DFT results

Q: What does r²SCAN+rVV10 with HSE06 band edges give for a Mg atom occupying an Al lattice site in Ba2YAlSe5 in P-1, No. 2 (remark: further charges may be stable)?
A: The zero-phonon line for electron capture in charge state 0 is 1.86 eV, the Franck–Condon relaxation energy on electron trapping by the 0 charge state is 0.67 eV, the average phonon energy for electron capture in charge state 0 is 20 meV, the lower bound on the electron–phonon coupling strength (Huang–Rhys S) for electron capture at defect charge 0 is 32.8, the classical electron capture barrier ΔE_b (initial charge 0) is 0.53 eV and the peak photon energy emitted if electron capture by the 0 charge state is radiative is 1.19 eV.

Q: What does SevenNet-0 (machine-learned potential) give for LaCeCu2Si2 in P-3m1?
A: The C44 is 28.10 GPa, the ν_H is 0.356, the longitudinal sound velocity v_l (polycrystalline) is 4.391 km/s, the polycrystalline transverse sound velocity is 2.074 km/s and the Debye temperature from elastic constants is 253.6 K.

Task: estimate the r²SCAN result for CaSc2Rh3 in P4/mmm, No. 123.
Answer: intraband plasma frequency 5.40 eV, √⟨v_F²⟩ 7.95 ×10⁵ m/s, figure of merit ρ_0λ 14.1 ×10⁻¹⁶ Ω m², lowest plasma frequency ω_p 5.26 eV, highest plasma frequency ω_p in any direction 5.65 eV and resistivity–mean free path product along the best axis 12.9 ×10⁻¹⁶ Ω m²

Task: estimate the LDA result for InGa6AlN8 in P-42m, No. 111.
Answer: calculated E_g^dir 1.571 eV

Task: estimate the r²SCAN+rVV10 result for Tl3Tm2BiSe6 in C2/m, No. 12.
Answer: electron effective mass 0.27 m_0

Q: What does r²SCAN give for LaMgIrGe2 in I-4m2?
A: The mean Bader charge on lanthanum atoms is 1.50 e, the mean Bader charge on magnesium atoms is 1.60 e, the mean Bader charge on iridium atoms is -1.39 e and the mean Bader charge on germanium atoms is -0.85 e.

Q: What does r²SCAN, against HSE06's band edges give for an Au interstitial defect in Ga7AlO12 in P-1, No. 2?
A: The depth ΔE of the deepest defect level from the closer of E_c and E_v is 1.01 eV.

Task: estimate the r²SCAN result for GaAl3Ge2SbAs3 in R3m, No. 160.
Answer: V/N 24.2 Å3/atom

Task: estimate the PET-OMat-S (machine-learned potential) result for SrAg2SiTe4 in I222.
Answer: lowest zone-center optical phonon frequency (negative if imaginary) 13.57 cm⁻¹

Q: What does r²SCAN+U+rVV10 give for TlFe2I8 in C2/m, No. 12?
A: The mean energy of the filled iodine 5p states measured from the valence band edge is -1.87 eV.

Q: What does r²SCAN give for Zr2Cu3AgSi4 in C222, No. 21?
A: The E_form is -0.39 eV per atom.

Q: What does HSE06 give for Mg2CoZn2Cu in C2/m, No. 12?
A: The V/N is 14.8 Å3/atom.

Q: What does r²SCAN give for Ti6RhSn2 in P-62m, No. 189?
A: The intraband plasma frequency is 3.53 eV, the √⟨v_F²⟩ is 3.20 ×10⁵ m/s, the figure of merit ρ_0λ is 13.1 ×10⁻¹⁶ Ω m², the lowest plasma frequency ω_p is 1.54 eV, the highest plasma frequency ω_p in any direction is 5.71 eV and the resistivity–mean free path product along the best axis is 5.19 ×10⁻¹⁶ Ω m².

Task: estimate the r²SCAN result for Ca2NbO3N in Cmc21, No. 36 (remark: signs depend on the cell's orientation).
Answer: e15 coefficient -0.04 C/m², e24 coefficient 0.43 C/m², e31 coefficient -0.32 C/m², e32 coefficient 0.58 C/m² and e33 coefficient 2.12 C/m²

As measured, SnS2 (P-3m1) has a refractive index of 2.85 (in the basal plane) and a refractive index of 2.16 (along c).
Q: What does r²SCAN+rVV10 shifted to the HSE06 gap give for SnS2 in R-3m?
A: The refractive index at 589 nm (E ⊥ c) is 2.80 and the index of refraction along c at a wavelength of 589 nm is 2.62.

Q: What does r²SCAN shifted to the HSE06 gap give for CsH5P2O6 in C2/c, No. 15?
A: The refractive index n_b at 589 nm is 1.52, the 589 nm refractive index along an indicatrix axis inclined at 41° to a is 1.53 and the 589 nm refractive index for polarization 12° off the c-axis is 1.56.

Task: estimate the r²SCAN result for Sr2Sn3 in P4/mbm, No. 127.
Answer: intraband plasma frequency 3.77 eV, √⟨v_F²⟩ 6.23 ×10⁵ m/s, figure of merit ρ_0λ 23.1 ×10⁻¹⁶ Ω m², lowest plasma frequency ω_p 3.04 eV, highest plasma frequency ω_p in any direction 4.08 eV and resistivity–mean free path product along the best axis 21.1 ×10⁻¹⁶ Ω m²

Task: estimate the r²SCAN result for PdZnAl4 in I41/amd, No. 141.
Answer: absolute value of eQV_zz/h at the zinc nucleus 0.807 MHz, highest Zn NQR frequency 0.242 MHz, V_zz(Al) -1.05 ×10²¹ V/m², asymmetry parameter of the electric field gradient at Al 0.94, absolute value of eQV_zz/h at the aluminum nucleus 3.73 MHz and highest Al NQR frequency 0.995 MHz

Q: What does r²SCAN give for Ca2Pt3ZnSi4 in P-4m2, No. 115?
A: The superconducting gap parameter Δ is 0.22 meV, the relative spread of SC gap values is 17 %, the London length λ_L is 47 nm, the SC coherence length (ξ) is 440 nm, the electronic specific heat coefficient γ including electron-phonon enhancement is 13 mJ/(K² mol of formula units) and the spin-summed Fermi-level DOS is 0.36 per eV per atom.

Task: estimate the HSE06 result for BaAg2Br4 in I-42d, No. 122.
Answer: calculated minimum direct band gap 3.51 eV and calculated band gap including spin-orbit coupling 3.44 eV

Q: What does Eliashberg theory (on r²SCAN's linear response, with PBEsol's spin-orbit correction) give for HfZr5N4 in C2/m, No. 12?
A: The linear specific heat coefficient γ_el (r2SCAN, incl. any SOC correction) is 16.91 mJ/(mol K²), the anisotropic Migdal–Eliashberg critical temperature T_c (r²SCAN, SOC-corrected where applicable) is 3.5 K, the λ_e-ph is 0.59, the superconducting T_c within the isotropic approximation to Eliashberg theory is 3.3 K, the r2SCAN Fermi-surface spread of the superconducting gap Δ_k, including any spin-orbit correction is 44 % and the clean-limit London penetration depth (r2SCAN, with any spin-orbit correction) is 74 nm.

Q: What does r²SCAN give for La3IrO7(101) surface in Cmcm, No. 63 (terminated by half a plane of O over O and O)?
A: The specific surface energy is 0.96 J/m2.

Q: What does r²SCAN with hybrid band edges give for a-Sc0.6Ge0.4O1.7 in contact with 4H-SiC (remark: a learned potential made the glass)?
A: The hole injection barrier is 2.313 eV.

Task: estimate the r²SCAN shifted to the HSE06 gap result for Sr2ScSbO6 in C2/m.
Answer: static index of refraction (electronic only) 1.90, ε_inf 3.60, index of refraction n for 589 nm light 1.93, Δn (long-wavelength limit) 0.013, Δn(589 nm) 0.014 and constringence 47

Q: What does r²SCAN+D3(BJ) give for LiInI4O12 in P-1, No. 2?
A: The V/N is 14.9 Å3/atom.

Q: What does r²SCAN give for migration of the Ru_Ta–V_Ta pair in tantalum nitride in P-6m2, No. 187 (WC-type) (remark: 1 of the search's elastic bands or relaxations gave no result, which could hide a lower path)?
A: The migration barrier within the (0 0 1) plane is 3.77 eV, the highest saddle-point energy for solute jumps is 3.47 eV and the upper bound to the energy barrier for migration in three dimensions is 4.70 eV.

Task: estimate the PBEsol result for SrV10O15 in Cmce.
Answer: magnetic moment per atom 0.23 μB/atom

Task: estimate the r²SCAN+rVV10 shifted to the HSE06 gap result for YAlSe3 in Pm, No. 6.
Answer: static index of refraction (electronic only) 2.27, ε_inf 5.17, index of refraction n for 589 nm light 2.43, Δn (long-wavelength limit) 0.124, Δn(589 nm) 0.212 and direct absorption onset at α = 1 μm⁻¹ 2.51 eV

Task: estimate the r²SCAN+rVV10 result for amorphous AgGeTeSe (atomic ratio Ag:Ge:Te:Se = 13:16:42:29) (remark: a learned potential made the glass; this method failed its lab check; its conductivities tend to be low).
Answer: thermal conductivity at 100 K from Allen-Feldman theory 0.136 W/(m K), thermal conductivity at 150 K from Allen-Feldman theory 0.142 W/(m K), thermal conductivity at 200 K from Allen-Feldman theory 0.144 W/(m K), thermal conductivity at 250 K from Allen-Feldman theory 0.145 W/(m K), thermal conductivity at 400 K from Allen-Feldman theory 0.146 W/(m K) and thermal conductivity at 500 K from Allen-Feldman theory 0.146 W/(m K)

Q: What does r²SCAN give for La2Al2Ge in Cmcm, No. 63?
A: The Al–Ge nearest-neighbor distance is 2.56 Å, the first-neighbor distance r(Al–Al) is 2.58 Å, the La–Ge nearest-neighbor distance is 3.21 Å and the La–Al nearest-neighbor distance is 3.28 Å.

Task: estimate the r²SCAN result for antisite Zn on the Ga sublattice neighboring a Sn atom occupying an In lattice site in IGZO in P2/m, No. 10 (an ordered alloy).
Answer: binding energy E_b (Sn_In⁺ + Zn_Ga⁰ → (Sn_In-Zn_Ga)⁺, positive if bound) 0.06 eV and binding energy E_b (Sn_In⁺ + Zn_Ga⁻ → (Sn_In-Zn_Ga)⁰, positive if bound) 0.33 eV

Task: estimate the r²SCAN result for HgZnS2 in R3m, No. 160.
Answer: 5d orbital population per Hg atom (occupied states) 10, mean energy of the filled mercury 5d states measured from the valence band edge -6.50 eV, 3d orbital population per Zn atom (occupied states) 10, mean energy of the filled zinc 3d states measured from the valence band edge -6.59 eV, 3p orbital population per S atom (occupied states) 5.1 and mean energy of the filled sulfur 3p states measured from the valence band edge -2.87 eV